Computed values

| Formula | Space group | Functional | Unit-cell volume (Z = 2) [Å³] |
|---|---|---|---|
| trigonal diiron silicide (Fe₂Si) | P3̄m1, No. 164 | MACE-MPA-0 (machine-learned potential) | 65.78 |